- hexagonal BeMnN2 (P6_3/mmc): MACE-MPA-0 (machine-learned potential) conventional cell volume 58.46 Å³, number of atoms in the cell 8
- Ag<sub>2</sub>SiSe<sub>3</sub> (Cmc2<sub>1</sub>, No. 36): hybrid DFT (HSE06) conventional cell volume (Z = 4) 601.7 Å³